According to r²SCAN, a complex of P incorporated on the Si sublattice and B incorporated on the Si sublattice in hafnon (hafnium silicate) has a double donor level (1+/2+) above Ev of -0.34 eV, a donor level (0/1+) above Ev of 0.26 eV and a transition level (2−/0) above Ev of 5.12 eV. According to r²SCAN, LAMOX (La₂Mo₂O₉) (space group #1) has an average QTAIM atomic volume of La of 18.1 Å³, an average QTAIM atomic volume of Mo of 10.0 Å³ and an average QTAIM atomic volume of O of 14.4 Å³. According to r2SCAN+rVV10, HfTa₂O₇ (space group #33) has a ΔEf of -3.29 eV per atom. According to r²SCAN, MgTaF6 (space group C2/m) has a Ta-site μ_spin magnitude (incl. SOC) of 0.38 Bohr magnetons and a total ms (with SOC) of 0.96 μB per formula unit. At the rev-vdW-DF2 level, BaSrZrTiO6 (space group F-43m) (+3% uniaxial strain along [001]) (remark: doubtful) shows a hole effective mass (harmonic mean over directions) of 1.227 m0. According to HISS+SOC, Na2Li4PSb (space group Pmm2) has a calculated energy band gap of 1.30 eV. At the r2SCAN+rVV10 level, C₄H₈N₂O₄ (space group #61) shows a formation energy relative to the convex hull of 172 meV/atom, a crystal binding energy relative to isolated atoms of 4.50 eV per atom and a mass density of 1.71 g cm⁻³. At the r2SCAN+rVV10 level, Rb₃NaNp₂Te₆ (space group #12) shows a formation energy relative to the convex hull of 27 meV/atom, a crystal binding energy relative to isolated atoms of 3.62 eV per atom, a mass density of 5.55 g cm⁻³ and a DFT+SOC formation energy of -1.239 eV per atom. According to PBEsol+D3(BJ), Na4SnSe4 (space group P-421c) has a calculated minimum direct band gap of 1.452 eV. At the r2SCAN shifted to the HSE06 gap level, Ruddlesden–Popper K₃Cd₂F₇ shows a long-wavelength refractive index of 1.44, an electronic contribution to the dielectric constant of 2.08, a RI at 589 nm of 1.45, a Δn (long-wavelength limit) of 0.002, a refractive-index anisotropy at 589 nm of 0.002 and a Vd of 76. At the GGA-PBE level, praseodymium hexaboride (PrB₆) (space group #221) shows a ΔEf of -0.48 eV per atom. At the r²SCAN level, BaCuGaF₆ (space group #5) shows a mass density of 4.53 g cm⁻³. At the r²SCAN level, Mn2Zn (space group I4/mmm) shows an absolute value of the nuclear quadrupole coupling constant of zinc of 0.870 MHz and a highest pure quadrupole resonance frequency of zinc of 0.261 MHz. At the r²SCAN level, WCoPt2 (space group I4/mmm) shows a D(E) averaged from about 0.2 eV below to about 0.2 eV above EF of 1.048 states/eV per atom, an average Fermi velocity of 2.712 10⁵ m/s, a spin polarization near the Fermi level of -43.67 % and a max. atomic spin moment ms of 1.676 Bohr magnetons. According to AM05, magnesium pyrovanadate (Mg₂V₂O₇) (space group #12) (-1% biaxial strain in the (100) plane) has a calculated minimum direct band gap of 2.783 eV. According to r²SCAN, a neutral In monovacancy (site 2 of 5) in In₅Ga₂P₆As (space group #1) (28-atom cell) has a calculated widest band gap in the vicinity of the Fermi level of 1.023 eV and a calculated energy gap between occupied and unoccupied states of 0.000 eV.